DFT-r2SCAN run on Nd2O2Se (P-3m1) finished: electronic dielectric constant = 5.20, phonon contribution to the static permittivity = 8.50, n = 2.28, birefringence = 0.013, normal-incidence reflectivity from ε∞ = 0.152, optical polarizability = 13.6 Å³ per formula unit
DFT-HSE06 run on LT-TiPtGe finished: electronic dielectric constant = 16.0, n = 4.00, birefringence = 0.000, normal-incidence reflectivity from ε∞ = 0.360, optical polarizability = 10.5 Å³ per formula unit
DFT-HSE06 run on Li4SrP2 (R-3m) finished: electronic dielectric constant = 6.61, n = 2.57, birefringence = 0.128, normal-incidence reflectivity from ε∞ = 0.193, optical polarizability = 19.4 Å³ per formula unit
DFT-r2SCAN run on CuTaO3 (Pnma) (remark: has imaginary modes) finished: electronic dielectric constant = 8.09, n = 2.84, birefringence = 0.123, normal-incidence reflectivity from ε∞ = 0.230, optical polarizability = 9.41 Å³ per formula unit, highest longitudinal-optic (LO) polar mode frequency = 714 1/cm
DFT-HSE06 run on Ag2SeO4 (Fddd) finished: electronic dielectric constant = 3.46, n = 1.86, birefringence = 0.024, normal-incidence reflectivity from ε∞ = 0.090, optical polarizability = 11.1 Å³ per formula unit
r2SCAN+U and HSE06 run on SrNiF4 (Cmc21) finished: electronic dielectric constant = 2.28, phonon contribution to the static permittivity = 7.29, n = 1.51, birefringence = 0.038, normal-incidence reflectivity from ε∞ = 0.041, optical polarizability = 5.74 Å³ per formula unit
PBEsol+U run on FeN (F-43m) finished: electronic dielectric constant = 15.8, phonon contribution to the static permittivity = 6.16, n = 3.97, birefringence = 0.000, normal-incidence reflectivity from ε∞ = 0.357, optical polarizability = 4.44 Å³ per formula unit
PBE0 run on ErReO5 (I-4) finished: electronic dielectric constant = 2.56, min. optical phonon freq. (Γ point) = 36 1/cm, maximum phonon frequency ω_max at Γ (with NAC) = 1069 1/cm